crystal & symmetry & functional & density of states within about 0.2 eV of the Fermi level [states/eV per atom] \\
\hline
Ti4ZnInC2 & P-6m2 & r2SCAN & 0.534 \\